Formula, Space group, Functional, Result
orthorhombic Ag5 Cl2 P1 Se4, "Amm2, #38", r2SCAN shifted to the HSE06 gap, refractive index at 589 nm (along a) 2.75; refractive index at 589 nm (along b) 2.91; refractive index at 589 nm (along c) 2.73
orthorhombic Ce1 Er1 Se3, "Cmcm, #63", r2SCAN+rVV10 shifted to the HSE06 gap, refractive index at 589 nm (along a) 2.75; refractive index at 589 nm (along b) 2.72; refractive index at 589 nm (along c) 2.73
monoclinic Br6 Sr2 Zn1, "P21/c, #14", r2SCAN+rVV10 shifted to the HSE06 gap, refractive index at 589 nm (at 12° from a) 1.94; refractive index at 589 nm (along b) 1.95; refractive index at 589 nm (at 22° from c) 1.95
trigonal Cs1 K1 Te2 Tl2, "P-3m1, #164", r2SCAN shifted to the HSE06 gap with spin–orbit coupling, refractive index at 589 nm (across c) 4.00; refractive index at 589 nm (along c) 3.75
Ta2RhIrSn2, Pm, r2SCAN shifted to the HSE06 gap, refractive index at 589 nm (nearly perpendicular to the ab plane) 5.09; refractive index at 589 nm (at 8° from a) 5.10; refractive index at 589 nm (along b) 5.10
orthorhombic H4 Mg1 Sr1, "Cmc21, #36", r2SCAN shifted to the HSE06 gap, refractive index at 589 nm (along a) 1.96; refractive index at 589 nm (along b) 1.97; refractive index at 589 nm (along c) 1.94
triclinic Co1 Mn1 O8 P2, "P1, #1", r2SCAN+U shifted to the HSE06 gap, refractive index at 589 nm (at 35° from c) 2.09; refractive index at 589 nm (at 34° from a) 2.19; refractive index at 589 nm (perpendicular to the ac plane) 2.21
monoclinic C13H11F6N4P, "P21/m, #11", r2SCAN+rVV10 shifted to the HSE06 gap, refractive index at 589 nm (at 25° from c) 1.50; refractive index at 589 nm (at 11° from a) 1.82; refractive index at 589 nm (along b) 1.97